crystal, symmetry, case, theory, result
Zr₈Fe₃Ni, P422, -, PET-OMat-S (machine-learned potential), E_f -0.19 eV/atom
CaMgMn₂O₄, Pmn2₁, -, "HSE06, on the structure from r²SCAN", high-frequency dielectric constant 3.41
NaCa₂PuTe₄, P2/m, -, r²SCAN+rVV10, net spin moment 0.00 Bohr magnetons per atom
KYO₂, R-3m, at 300 K, r2SCAN meta-GGA, median group velocity of heat-carrying phonons along the direction of lowest thermal conductivity 2.3 km/s; median τ of heat-carrying phonons along the direction of lowest κ 9.8 ps